Simulation summary

a Ga(010)/KBr(001) (rock salt structure) stack was studied in r2SCAN+rVV10 with HSE06 band edges, where its ΦBn equals 2.94 eV. Within r2SCAN meta-GGA, orthorhombic Mg5ZnGa6 (#71) is found to have a stiffness matrix element C44 of 19.2 GPa, a stiffness matrix element C55 of 27.3 GPa and a stiffness matrix element C66 of 15.7 GPa. MnP-type PdSi (Pnma) (-3.6% uniaxial strain along [001]) was studied in LAK, where its density of states within about 0.2 eV of the Fermi energy equals 0.246 states/eV per atom. Mg3NbFe8 (R3m) was studied in r2SCAN meta-GGA, where its bulk resistivity times mean free path along the axis where the product is largest equals 17.2 ×10⁻¹⁶ Ω m² and its transport spin polarization equals 58 %. orthorhombic V2TiReS8 (#38) was studied in PET-OMat-S (machine-learned potential) (remark: doubtful: it includes the strain energy of another functional's geometry), where its ΔE relative to the Pmm2 ordered structure (57% unlike pairs) equals -11.84 meV/atom. monoclinic Ag5Zn2Al5 (#12) was studied in r2SCAN meta-GGA, where its unscreened Drude plasma energy equals 5.95 eV, its minimum unscreened plasma energy over polarizations equals 5.20 eV, its ħω of the lowest plasmon equals 12.58 eV, its plasmonic quality factor −ε1/ε2 at 633 nm equals 0.99, its solar absorptance at zero transmittance equals 20 % and its fraction of daylight transmitted by a 10-nm-thick film equals 14 %. Within r2SCAN meta-GGA, hexagonal LiPtGa (#194) is found to have an atomic volume of 14.5 Å3/atom. Within r2SCAN+rVV10, a film of SiO2(001) (P41212) on tetragonal TeO2(100) is found to have a minimum atom–atom distance between film and substrate of 1.63 angstrom. monoclinic Y7PS5 (#12) was studied in r2SCAN meta-GGA, where its bulk resistivity times mean free path along the axis where the product is largest equals 43.7 ×10⁻¹⁶ Ω m². A neutral vacant aluminum site in tetragonal Mg2Rh5AlB2 (#127) (aluminum chemical potential at its upper limit) was studied in r2SCAN meta-GGA, where its defect formation enthalpy ΔHf equals 3.69 eV. Sr2LaAgTe4 (P2/m) was studied in r2SCAN+rVV10, where its EFG tensor eigenvalue Vzz for Ag equals 2.56 ×10²¹ V/m², its asymmetry parameter η of the Ag EFG tensor equals 0.25, its EFG tensor eigenvalue Vzz for La equals -3.47 ×10²¹ V/m², its asymmetry parameter η of the La EFG tensor equals 0.36, its abs(CQ) for La equals 17.3 MHz and its La NQR frequency ν_NQR (highest line) equals 3.66 MHz. tetragonal Ti5Rh3 (#123) was studied in r2SCAN meta-GGA, where its mean Ti Bader volume equals 11.5 Å3 and its mean Rh Bader volume equals 20.7 Å3. RbVO2(SO4) (P212121) was studied in r2SCAN meta-GGA, where its bulk-to-shear modulus ratio equals 2.53, its compressional wave velocity equals 3.58 km/s, its shear sound velocity equals 1.82 km/s, its average sound speed v_avg equals 2.04 km/s, its θ_Debye equals 246 K and its amorphous limit of the lattice thermal conductivity equals 0.66 W m-1 K-1. Within HSE06+BSE, trigonal AlSF (#156) is found to have a binding energy of the lowest Q = 0 exciton of 1.056 eV, a photon energy of the first optically allowed exciton resonance of 4.999 eV and a refractive index n at 589 nm with electron-hole interaction of 2.016. Within r2SCAN meta-GGA, monoclinic Cu2F5 (#15) is found to have a bandgap pressure coefficient αP of -35.7 meV/GPa, a calculated derivative of the band gap with respect to ln V of 2.42 eV, a calculated aV (lowest direct gap) of 2.29 eV, a logarithmic derivative of the magnetic moment with respect to volume of -0.09 and a bulk modulus of 67.8 GPa. Sr2MnPdO6 (R-3) was studied in r2SCAN with spin–orbit coupling, where its total spin magnetisation (μ₀M_spin) equals 0.30 T. I4/m Ti5Te4(110) on P-3m1 CaCd2Sb2(10-11) was studied in r2SCAN+rVV10 (remark: this method failed a lab check: work of separation), where its work of interfacial separation equals 0.51 J/m2. Within r2SCAN meta-GGA, HfRh6In5 (Cmmm) is found to have an ε2 at 3 eV excluding the intraband (Drude) term of 12 and an ε2 at 5 eV excluding the intraband (Drude) term of 10. orthorhombic Ca2IrO4 (#65) was studied in r2SCAN meta-GGA, where its total magnetic moment per atom equals 0.00 μB/atom. Within HSE06 hybrid DFT, the (10-14) face of rhombohedral KPrS2 (#166) (S-terminated, with KPr beneath, from the bulk band edges) (remark: 4f levels left out) is found to have a VBM depth below vacuum of 5.46 eV. Within r2SCAN+rVV10, tetragonal Cs2AuCl5 (#107) is found to have a formation energy from the elements of -1.47 eV/atom. CsCl-type PdIn ((111) plane strained biaxially by +2%) was studied in M06-SX, where its calculated band gap equals 0.00 eV. Experimentally, unstrained PdIn (B2, Pm-3m) has a band gap of 0 eV (a metal, no gap). rhombohedral Fe(H2PO4)3 (#167) was studied in r2SCAN+U shifted to the HSE06 gap, where its long-wavelength index of refraction equals 1.52, its optical permittivity ε_opt equals 2.32, its refractive index n (λ = 589 nm) equals 1.54, its Δn(λ → ∞) equals 0.002, its birefringence (λ = 589 nm) equals 0.004 and its Abbe number Vd equals 36. Within MACE-MPA-0 (machine-learned potential), HgMg3Te2Se2 (Cmm2) is found to have a compression modulus of 37 GPa. The 193Ir nuclear gamma resonance (NGR) spectrum of orthorhombic CrIr2 (#62) was studied in r2SCAN meta-GGA, where its site-averaged isomer shift δIS (rel. to Ir metal) equals 0.73 mm/s. Within r2SCAN+rVV10 with dielectric-dependent hybrid r2SCAN band edges, tetragonal CuGaSe2(101) on a tetragonal ZnSnP2(101) substrate, lattice match 2 (remark: this method missed its lab check) is found to have a valence band offset ΔEv (positive if lower in ZnSnP2) of -0.18 eV and a conduction band offset ΔEc (positive if lower in ZnSnP2) of -0.65 eV. Within HSE06 hybrid DFT, LiScNiGe (F-43m) is found to have a calculated minimum direct band gap of 1.29 eV and a calculated band gap including spin-orbit coupling of 0.86 eV. Within r2SCAN+U, layered Li2MnO3 (for T = 600 K) is found to have a phonon frequency below which 50% of the heat is carried for a grain size of 100 nm of 136 cm⁻¹ and a phonon frequency below which 90% of the heat is carried for a grain size of 100 nm of 481 cm⁻¹. Within r2SCAN meta-GGA, cubic MnAuSn (#216) is found to have a logarithmic derivative of the magnetic moment with respect to volume of 0.29 and a bulk modulus of 91.5 GPa. NaBr2Cl6 (C2/c) was studied in r2SCAN+rVV10, where its average partial charge on sodium by Bader partitioning equals 0.89 e, its average partial charge on bromine by Bader partitioning equals 0.33 e and its average partial charge on chlorine by Bader partitioning equals -0.26 e. Within r2SCAN meta-GGA, cubic Fe7Sn (#229) is found to have a compression modulus of 158 GPa. triclinic Li4CrVTe2O12 (#1) was studied in HSE06 hybrid DFT, where its calculated band gap equals 1.83 eV.